Formula; Symmetry; Method; E_above_hull [meV atom⁻¹]; Crystal binding energy relative to isolated atoms [eV/atom]; Electronic density of states at the Fermi level N(EF) [per eV per atom]; Sommerfeld parameter γ from the bare DOS at EF [mJ/(mol K²)]; Density ρ [g/cm^3]
K6O3F; P21/m; r2SCAN; 90; 2.88; 0.67; 15.7; 2.31